DFT results

Calculations on defect chalcopyrite MgGa$_2$Se$_4$ with DFT (r2SCAN) yield a ρ$_{calc}$ of 4.44 g/cc, a ΔE vs. competing phases of -15 meV per atom and a cohesive energy E$_c$ of 3.44 eV/atom. Calculations on Ge$_2$Sn$_3$ [R3m, #160] with DFT (r2SCAN) yield a ρ$_{calc}$ of 5.525 g/cc, a mean nearest-neighbour distance of 2.658 Å, a lattice constant a of 4.404 Å, a unit cell dimension c of 53.84 Å and an avg. NN distance at the Sn site (4 neighbors) of 2.712 Å. With r2SCAN+rVV10, we obtain for Nb$_2$PdTe$_6$ [C2/m, #12] a ρ$_{calc}$ of 7.36 g/cc, a ΔE vs. competing phases of 31 meV per atom, a cohesive energy E$_c$ of 4.12 eV/atom and a density of states at the Fermi energy of 0.40 per eV per atom. With DFT (PBEsol), we obtain for MnCoFe$_6$Pd$_2$Ni$_2$ [Pm, #6] (2 + 2 superlattice) (remark: doubtful) a ρ$_{calc}$ of 9.277 g/cc, a mean nearest-neighbour distance of 2.476 Å, a lattice constant a of 4.423 Å, a cell parameter along the b axis of 2.546 Å, a unit cell dimension c of 24.77 Å and a β (conventional cell) of 90.25 deg. Calculations on TiSnO$_4$ [I$\bar{4}$m2, #119] with DFT (r2SCAN) yield a ρ$_{calc}$ of 5.032 g/cc, a mean nearest-neighbour distance of 1.989 Å, a lattice constant a of 3.861 Å, a unit cell dimension c of 10.21 Å and an avg. NN distance at the Sn site (6 neighbors) of 2.046 Å. Calculations on NaLiBeF4 [Cmcm] with DFT (r2SCAN) yield a ρ$_{calc}$ of 2.66 g/cc and a cohesive energy E$_c$ of 4.70 eV/atom. Calculations on VCo$_7$ [P$\bar{6}$m2, #187] with DFT (r2SCAN) yield a ρ$_{calc}$ of 8.87 g/cc. With DFT (r2SCAN), we obtain for Ca$_2$Au$_3$Al$_4$Ge [P$\bar{4}$m2, #115] a ρ$_{calc}$ of 7.04 g/cc. With DFT (r2SCAN), we obtain for Ti$_2$C [R$\bar{3}$m, #166] a ρ$_{calc}$ of 4.52 g/cc, a ΔE vs. competing phases of 20 meV per atom, a cohesive energy E$_c$ of 6.39 eV/atom and a density of states at the Fermi energy of 0.67 per eV per atom. With DFT (r2SCAN), we obtain for CoOs [Pmma] a ρ$_{calc}$ of 16.86 g/cc, a ΔE vs. competing phases of 190 meV per atom, a cohesive energy E$_c$ of 6.23 eV/atom and a density of states at the Fermi energy of 0.76 per eV per atom. Calculations on cobalt-silicon-boron metallic glass (66 at.% Co, 20 at.% Si and 14 at.% B) with DFT (r2SCAN) (remark: a learned potential made the glass) yield a volumetric mass density of 7.539 g/cc, a mean coordination number of 11.895, a bond length (mean) of 2.423 Å and a formation energy E$_f$ of -0.113 eV/atom. Calculations on a-Al$_{23.6}$Si$_{16.4}$O$_{43.8}$N$_{16.2}$ with r2SCAN+rVV10 (remark: a learned potential made the glass) yield a volumetric mass density of 2.964 g/cc, a Young's modulus E of 158.720 GPa, an average coordination number of the cations of 4.234, a bond length (mean) of 1.767 Å and a formation energy E$_f$ of -2.539 eV/atom. With DFT (PBEsol), we obtain for Sr$_2$Ag$_3$ [Immm, #71] a ρ$_{calc}$ of 6.314 g/cc, a mean nearest-neighbour distance of 2.980 Å, a lattice constant a of 4.831 Å, a cell parameter along the b axis of 5.724 Å, a unit cell dimension c of 9.488 Å and a d$_{avg}$ (Ag site to first-shell neighbours) of 3.075 Å. Calculations on Pm3Sc3Tl2C2 [R-3m] with DFT (r2SCAN) yield a ρ$_{calc}$ of 7.43 g/cc, a ΔE vs. competing phases of 71 meV per atom and a density of states at the Fermi energy of 0.12 per eV per atom. With r2SCAN+rVV10, we obtain for IrPtSnSiSb [P$\bar{3}$m1, #164] (no spin) a ρ$_{calc}$ of 11.32 g/cc, a cohesive energy E$_c$ of 5.36 eV/atom and a density of states at the Fermi energy of 0.299 per eV per atom. Experiment gives Cu2CdSiS4 (low-temperature, orthorhombic, Pmn21) a density of 4.2621 g/cm³ (X-ray density). With r2SCAN+rVV10, we obtain for Cu$_2$CdSiS$_4$ [Pc, #7] a ρ$_{calc}$ of 4.34 g/cc, a ΔE vs. competing phases of 13 meV per atom and a cohesive energy E$_c$ of 3.96 eV/atom.